Simulation summary

Formula; Space group; Theory; Result
CaAsP2; No. 2; r2SCAN; "Ca 3d contribution to N(EF) in states per eV per Ca atom 0.002; As 4s contribution to N(EF) in states per eV per As atom 0.00; As 4p contribution to N(EF) in states per eV per As atom 0.005; P 3p contribution to N(EF) in states per eV per P atom 0.006"
Ca4Cu2Ag5; No. 10; r2SCAN; "Ca 3d contribution to N(EF) in states per eV per Ca atom 0.32; Cu 3d contribution to N(EF) in states per eV per Cu atom 0.056; Ag 4d contribution to N(EF) in states per eV per Ag atom 0.023"